DFT results

1. PbSe3 in P21/m: a photodiode's simulation (drift-diffusion, with HSE06's gap and AMSET on r2SCAN's bands) bandwidth (BW) as a photodiode 1.42 GHz, bandwidth-efficiency product (BEP) 1.42 GHz, photodiode saturation current density 257.2 A/cm², quantum efficiency η at λ = 780 nm 100 %
2. monoclinic Bi₃InSe₆ in P2₁/m: a photodiode's simulation (drift-diffusion, with HSE06's gap and carriers and r2SCAN+rVV10's spectrum) bandwidth (BW) as a photodiode 2.47 GHz, bandwidth-efficiency product (BEP) 1.81 GHz, photodiode saturation current density 906.1 A/cm², quantum efficiency η at λ = 980 nm 73 %